Computed values

formula, symmetry, method, unit-cell volume [Å³], number of formula units Z, volume per atom [Å³]
phosphorus mononitride, P1, PET-OMat-S+D3(BJ) (machine-learned potential), 79.97, 2, 19.99